First-principles data

With GFN1-xTB (tight binding), we obtain for W [P6/mmm] a lowest optical phonon at the zone centre (negative if imaginary) of -168.4 cm⁻¹.
Calculations on HRhTe2 [Pmn21] with rVV10 yield a lowest optical phonon at the zone centre (negative if imaginary) of 28.64 cm⁻¹.
Calculations on ilmenite-type NaNbO3 [R-3] with DFT-PBEsol yield a lowest optical phonon at the zone centre (negative if imaginary) of 158.6 cm⁻¹, a mean electronic relative permittivity of 4.005, a long-wavelength refractive index (mean over directions) of 2.001 and a birefringence (extraordinary less ordinary index) of -0.419.
With DFT-r2SCAN, we obtain for LuIn2Al [P4/mmm] a lowest optical phonon at the zone centre (negative if imaginary) of 94.97 cm⁻¹, a resistivity from phonons at 300 K (in the basal plane) of 11.07 μΩ cm, a resistivity from phonons at 300 K (along c) of 12.86 μΩ cm, an electron-phonon coupling constant λ of 0.431 and an electrons' mean free path at 300 K of 10.82 nm.